At the r²SCAN level, Zn3La4Si5 in No. 187 shows a ratio of absorption cross-section to particle volume for a small sphere suspended in water at wavelengths of 400 to 700 nm of 16 μm²/μm³ and a ratio of absorption cross-section to particle volume for a small sphere suspended in water at wavelengths of 700 to 1350 nm of 5.6 μm²/μm³.
According to PET-OMat-S (machine-learned potential), NiY2Ge3 in No. 191 has a stiffness matrix element C44 of 59.10 GPa, a VRH Poisson's ratio of 0.228, a longitudinal wave velocity of the polycrystalline aggregate of 5.167 km s⁻¹, an isotropic aggregate V_S of 3.066 km s⁻¹ and a Debye temperature (elastic) of 373.6 K.
According to HSE06+SOC, electrons in the conduction band of pseudobrookite TiSc2O5 has a peak τ-scaled power factor σS²/τ at room temperature of 25 ×10¹⁰ W/(m K² s), a peak τ-scaled power factor σS²/τ at 600 K of 33 ×10¹⁰ W/(m K² s) and a peak τ-scaled power factor σS²/τ at 900 K of 32 ×10¹⁰ W/(m K² s).
At the r2SCAN+DMFT at 600 K with J = 0 eV and a fixed double counting level, SnTi3O in No. 221 (j: 0.0, double counting: fixed, bands: r2scan, kelvin: 600) shows a magnetic-ion share of the DMFT DOS at the gap edge where that share is smaller (0 if gapless or if a wide band sets the gap) of 0.00 %.
According to r2SCAN+rVV10, alpha-SrBr2 has an elastic tensor component C11 of 55.6 GPa, an elastic tensor component C12 of 21.4 GPa, an elastic tensor component C13 of 16.2 GPa, an elastic tensor component C33 of 37.4 GPa, an elastic tensor component C44 of 13.6 GPa and an elastic tensor component C66 of 15.4 GPa.
According to r2SCAN with HSE06 band edges, phosphorus-site sulfur in AgSrP in No. 194 (at the defect's most favorable μ limit) has a midgap formation energy of 1.97 eV.
At the r²SCAN level, Ag2Al2SnS6 in C2/m (at 300 K) shows an isochoric volumetric heat capacity of 1.68 MJ/(m³ K) and a 3rd-order/2nd-order force ratio in percent for thermal displacements with classical statistics of 17.
At the r2SCAN+rVV10 shifted to the HSE06 gap level, AgTeO4 in P2/m shows a calculated absorption onset relative to the band gap of 0.04 eV, a lowest photon energy with direct absorption coefficient α_dir ≥ 10 μm⁻¹ of 1.92 eV and a maximum theoretical PV efficiency for a 0.5-micrometer-thick absorber (direct absorption only) of 22.4 %.
At the r²SCAN level, TaTi2Si2 in No. 127 shows a DOS at the Fermi level of 0.41 per eV per atom.
At the r2SCAN+rVV10 level, I4/mmm Gd2BiO2(103) on C2/c CaGa4O7(100) (remark: this method failed a lab check: work of separation) shows a work of separation of 1.83 J/m^2.
According to HSE06+SOC, the In0.625Al0.375Sb/In0.25Al0.4375Ga0.3125Sb heterojunction grown on In0.625Al0.375Sb(001) has a conduction band discontinuity ΔE_c (positive if higher in In0.25Al0.4375Ga0.3125Sb) of -0.012 eV, a valence band discontinuity ΔE_v (positive if higher in In0.625Al0.375Sb) of -0.066 eV, a calculated bandgap of In0.625Al0.375Sb of 0.759 eV and a calculated bandgap of In0.25Al0.4375Ga0.3125Sb of 0.680 eV.
According to r²SCAN, AlCr2 in No. 139 (T = 600 K) has an ω at 50% κ_ph accumulation of 175 1/cm and an ω at 90% κ_ph accumulation of 248 1/cm.
According to r2SCAN+SOC, the In2ScYN4 (1 1 0) surface in No. 99 (11.7 Å thick layer) has a valence band maximum below the vacuum level of 4.0 eV.
At the HSE level, Bi2FeSrO6 in No. 146 (+2% [0001] uniaxial strain) shows a magnetic moment of 0.4 Bohr magnetons per atom.
At the r2SCAN+U level, Cu2FeV3P6O24 in No. 1 shows a Fe atomic magnetic moment μ(Fe) of 4.02 μB.
At the PBEsol+DMFT at 600 K with a fixed double counting, paramagnetic level, GaMn4V3 in No. 146 shows a DMFT spectral gap in the paramagnetic state of 0.0 eV, a correlation-induced mass enhancement calculated with DMFT of 2.20, a Sommerfeld constant per formula unit calculated within DMFT of 58.0 mJ/(mol K²), a largest single-axis instantaneous local moment from dynamical mean-field theory of 2.66 μB and a largest long-time local moment (z component, paramagnetic DMFT) of 1.70 μB.